First-principles data

* Ag2HgSiSeS3 (Cm), p-type transport: HSE06 + SOC largest ratio of power factor to scattering time at 300 K 10 ×10¹⁰ W/(m K² s), largest ratio of power factor to scattering time at 600 K 23 ×10¹⁰ W/(m K² s), largest ratio of power factor to scattering time at 900 K 36 ×10¹⁰ W/(m K² s)
* CaBi2F12 (P-1), electrons: HSE06 + SOC largest ratio of power factor to scattering time at 300 K 4.1 ×10¹⁰ W/(m K² s), largest ratio of power factor to scattering time at 600 K 9.5 ×10¹⁰ W/(m K² s), largest ratio of power factor to scattering time at 900 K 13 ×10¹⁰ W/(m K² s)
* Ag2CdSiTe3S (Cm), electrons: HSE06 + SOC largest ratio of power factor to scattering time at 300 K 3.1 ×10¹⁰ W/(m K² s), largest ratio of power factor to scattering time at 600 K 12 ×10¹⁰ W/(m K² s), largest ratio of power factor to scattering time at 900 K 25 ×10¹⁰ W/(m K² s)
* barium aluminum antimonide Ba3AlSb3 (Cmce), p-type transport: r²SCAN + SOC (remark: The undoped crystal's own electrons and holes change the coefficient by 10 μV/K or more up to 10¹⁸ per cm³ at 600 K and up to 10¹⁹ at 900 K, and the second set's often at heavier doping and lower temperature too. Those values hang on the gap, and on giving electrons and holes the same relaxation time. r2SCAN usually makes a gap too narrow. HSE06 gives these bands a gap of 0.80 eV) largest ratio of power factor to scattering time at 300 K 9.4 ×10¹⁰ W/(m K² s), largest ratio of power factor to scattering time at 600 K 19 ×10¹⁰ W/(m K² s), largest ratio of power factor to scattering time at 900 K 23 ×10¹⁰ W/(m K² s)
* GeSiO4 (P3121), p-type transport: HSE06 + SOC (remark: The holes are so heavy that they may hop rather than move in bands, which the calculation assumes) largest ratio of power factor to scattering time at 300 K 12 ×10¹⁰ W/(m K² s), largest ratio of power factor to scattering time at 900 K 12 ×10¹⁰ W/(m K² s)
* MgMoO4 (I41/amd), electrons: HSE06 + SOC largest ratio of power factor to scattering time at 300 K 8.0 ×10¹⁰ W/(m K² s), largest ratio of power factor to scattering time at 600 K 22 ×10¹⁰ W/(m K² s), largest ratio of power factor to scattering time at 900 K 31 ×10¹⁰ W/(m K² s)
* AgSbS (Pnma), n-type conduction: HSE06 + SOC largest ratio of power factor to scattering time at 300 K 12 ×10¹⁰ W/(m K² s), largest ratio of power factor to scattering time at 600 K 25 ×10¹⁰ W/(m K² s), largest ratio of power factor to scattering time at 900 K 38 ×10¹⁰ W/(m K² s)
* K3As (P63/mmc), electrons: r²SCAN + SOC (remark: The undoped crystal's own electrons and holes change the coefficient by 10 μV/K or more up to 10¹⁸ per cm³ at 600 K and up to 10¹⁹ at 900 K, and the second set's often at heavier doping and lower temperature too. Those values hang on the gap, and on giving electrons and holes the same relaxation time. r2SCAN usually makes a gap too narrow. HSE06 gives these bands a gap of 0.71 eV) largest ratio of power factor to scattering time at 300 K 1.6 ×10¹⁰ W/(m K² s), largest ratio of power factor to scattering time at 600 K 4.4 ×10¹⁰ W/(m K² s), largest ratio of power factor to scattering time at 900 K 8.1 ×10¹⁰ W/(m K² s)
* BiGa2OF7 (Imm2), p-type transport: r²SCAN + SOC largest ratio of power factor to scattering time at 300 K 32 ×10¹⁰ W/(m K² s), largest ratio of power factor to scattering time at 600 K 43 ×10¹⁰ W/(m K² s), largest ratio of power factor to scattering time at 900 K 44 ×10¹⁰ W/(m K² s)
* BaAuScSe3 (P21/m), electrons: HSE06 + SOC largest ratio of power factor to scattering time at 300 K 6.2 ×10¹⁰ W/(m K² s), largest ratio of power factor to scattering time at 600 K 12 ×10¹⁰ W/(m K² s), largest ratio of power factor to scattering time at 900 K 18 ×10¹⁰ W/(m K² s)
* LaF3 (P63cm), electrons: r²SCAN + SOC (remark: The electrons are so heavy that they may hop rather than move in bands, which the calculation assumes) largest ratio of power factor to scattering time at 300 K 2.3 ×10¹⁰ W/(m K² s), largest ratio of power factor to scattering time at 600 K 1.2 ×10¹⁰ W/(m K² s), largest ratio of power factor to scattering time at 900 K 0.81 ×10¹⁰ W/(m K² s)
* ZnGa2Te3Se (P1), n-type conduction: r²SCAN + SOC maximum power factor divided by relaxation time at 300 K with a Seebeck coefficient magnitude of at least 100 μV/K 2.1 ×10¹⁰ W/(m K² s), maximum power factor divided by relaxation time at 600 K with a Seebeck coefficient magnitude of at least 100 μV/K 25 ×10¹⁰ W/(m K² s)
* SrZrWO6 (P-31c), electrons: r²SCAN + SOC (remark: The electrons are so heavy that they may hop rather than move in bands, which the calculation assumes) largest ratio of power factor to scattering time at 300 K 5.4 ×10¹⁰ W/(m K² s), largest ratio of power factor to scattering time at 600 K 6.0 ×10¹⁰ W/(m K² s), largest ratio of power factor to scattering time at 900 K 5.8 ×10¹⁰ W/(m K² s)
* rubidium mercury palladium bromide Rb2Hg2PdBr8 (C2/m), n-type conduction: HSE06 + SOC largest ratio of power factor to scattering time at 300 K 15 ×10¹⁰ W/(m K² s), largest ratio of power factor to scattering time at 600 K 20 ×10¹⁰ W/(m K² s), largest ratio of power factor to scattering time at 900 K 23 ×10¹⁰ W/(m K² s)
* InGeS3 (P-31m), electrons: HSE06 + SOC maximum power factor divided by relaxation time at 900 K with a Seebeck coefficient magnitude of at least 100 μV/K 9.2 ×10¹⁰ W/(m K² s)
* RbGeIO6 (P312), n-type conduction: r²SCAN + SOC largest ratio of power factor to scattering time at 300 K 3.5 ×10¹⁰ W/(m K² s), largest ratio of power factor to scattering time at 600 K 9.5 ×10¹⁰ W/(m K² s), largest ratio of power factor to scattering time at 900 K 16 ×10¹⁰ W/(m K² s)